PET-OMat-S (machine-learned potential) predicts that antiperovskite Co3CuN has a unit cell volume (5 atoms) of 51.68 Å³ and a volume per atom of 10.34 Å³.
DFT (r2SCAN) gives orthorhombic Cs2PdClF3 (Amm2, No. 38) a unit cell volume of 366.1 Å³, a number of formula units Z of 2 and a volume per atom of 26.15 Å³.